DFT results

K2NaYCl6 (R-3) by DFT (PBEsol) (remark: doubtful: the cell and its end members may not have kept one structure) -> energy of mixing ΔE_mix (reference states: K3YCl6 and Na3YCl6, both in space group R-3) -8.869 meV atom⁻¹